Computed values

1. RhC6N6H3 (P-31m): PBEsol hole mass (harmonic mean over directions) 2.749 m_e, shear modulus (Hill average) 23.72 GPa, Young's modulus (Hill average) 61.65 GPa, elastic constant C11 75.48 GPa, elastic constant C12 27.27 GPa
2. ZnGaAsS (R3m): HSE06 with spin–orbit coupling undoped conductivity over relaxation time (900 K) 3.8e-05 ×10¹⁸ per Ω m s
3. intermetallic FeNi2Pt (P4/mmm): r2SCAN site moments (Fe) 3.36 μB, site moments (Ni) 0.91 μB, site moments (Pt) 0.39 μB
4. lanthanum tin germanide LaSnGe (Cmcm): r2SCAN resistivity times mean free path along worst axis 98.1 ×10⁻¹⁶ Ω m²
5. SiO2(amorphous)/HfO2(largely crystalline) with a layer of 75% Al–25% Po mixed oxide: r2SCAN (remark: a learned potential made the glass) added thickness 2.230 Å, energy per cation from its crystalline oxide 0.273 eV
6. EuGe(PO4)2 (C2/m): r2SCAN magnetisation 0.56 T
7. yttrium gallium antimonide Y2GaSb (Cmcm): r2SCAN+rVV10 unscreened plasma energy of free electrons 2.43 eV, least unscreened plasma energy over polarisations 1.31 eV, lowest plasmon 14.26 eV, sunlight absorbed by an opaque piece 57 %, daylight through a 10 nm film 31 %, width of hyperbolic range 0.00 eV
8. intermetallic Nb2AlMo (P4/mmm): HSE06 density of states within about 0.2 eV of the Fermi level 0.532 states/eV per atom, mean Fermi velocity 3.818 10⁵ m/s
9. PtNi6 (R-3m): EAM (force field) (remark: without LO-TO splitting) highest zone-center phonon frequency 310 cm-1
10. amorphous 54.8TiO2-37.6SiO2-7.5Ta2O5 (mol%): r2SCAN+rVV10 (remark: a learned potential made the glass) Cahill-Pohl minimum thermal conductivity at 300 K 0.95 W/(m K), Cahill-Pohl minimum thermal conductivity at high temperature 1.1 W/(m K), longitudinal speed of sound 5.04 km/s, transverse speed of sound 2.90 km/s
11. gallium titanium vanadium oxide GaTiV2O6 (R3): r2SCAN+U quadrupole coupling size (Ti) 3.74 MHz, highest NQR line (Ti) 0.801 MHz
12. Sr2ZrPbO6 (P21/c): HSE06+BSE binding energy of the lowest direct exciton 0.566 eV, refractive index at 589 nm with excitons 2.239
13. intermetallic MgVNi2 (P4/mmm): r2SCAN mean Bader charge (Mg) 1.55 e, mean Bader charge (V) 1.04 e, mean Bader charge (Ni) -1.29 e
14. ScInO3 (P63/mmc): r2SCAN shifted to the HSE06 gap onset of direct absorption at 1 per μm 3.98 eV, computed onset above band gap 0.05 eV, onset of direct absorption at 10 per μm 5.06 eV, direct absorption at 589 nm 0.00 per μm, efficiency of an ideal solar cell 0.5 μm thick by direct absorption 0.0 %
15. Ta3CAs (Cmcm): r2SCAN mean Bader basin volume (Ta) 14.2 Å³, mean Bader basin volume (C) 11.2 Å³, mean Bader basin volume (As) 19.6 Å³
16. Ca4NiCo3Si8O24 (P1): r2SCAN+U elastic constant (C44) 55.7 GPa, elastic constant (C55) 67.1 GPa, elastic constant (C66) 66.7 GPa, elastic constant (C14) -7.4 GPa, elastic constant (C15) -31.2 GPa, elastic constant (C16) 32.9 GPa
17. magnesium gallium germanide Mg4GaGe3 (Pmm2): r2SCAN resistivity times mean free path along worst axis 23.8 ×10⁻¹⁶ Ω m²
18. intermetallic ScZr2Al2 (P4/mbm): r2SCAN Curie Weiss temperature 20 K
19. HgIn2Te4 (R3), temperature: 600, bands: hse06, carriers: holes, doping: 19: strained cells' levels (r2SCAN, without spin-orbit coupling) holes' deformation potential 2.0 eV
20. anticotunnite dilithium oxide, substitutional Re on the Li site (3-fold site), 3.12% Re: MN15 (remark: doubtful) computed widest gap near the Fermi level 4.905 eV; vs measured: undoped Li2O (Fm-3m): band gap 8.0 eV (single crystal)
21. intermetallic YZrIn2 (P4/mmm): r2SCAN permittivity at 633 nm (ε1) 3.8, permittivity at 633 nm (ε2) 19
22. LuZnPTe (R-3m): SCAN+rVV10 computed band gap 0.1 eV
23. intermetallic InSn2Bi (R3m): r2SCAN+rVV10 interband ε2 (0.5 eV) 131, interband ε2 (0.75 eV) 74, interband ε2 (1 eV) 50, interband ε2 (1.25 eV) 35, interband ε2 (1.5 eV) 28, interband ε2 (2 eV) 20
24. BaAg2MgV2O8 (P-3), Ag vacancy: DD-RSH-CAM (remark: further charges may be stable) transition level above valence band (+1/0) 0.86 eV, transition level below conduction band (+1/0) 4.94 eV, transition level above valence band (0/-1) 1.30 eV, transition level below conduction band (0/-1) 4.50 eV